DFT results

hexagonal ReHfSi in #189
functional: phonons alone in r2SCAN, at 300 K
electronic mean free path ℓ at T = 300 K calculated with r²SCAN: 8.0 nm